DFT results

crystal, symmetry, case, theory, result
Os2OCl8, C2/m, 189Os Mössbauer spectrum, r2SCAN+rVV10, δ(Os) relative to the ¹⁸⁹Ir source 0.11 mm/s
Cd1 In2 Se4, I4̄2m, -, r²SCAN, formation energy from the elements -0.7 eV atom⁻¹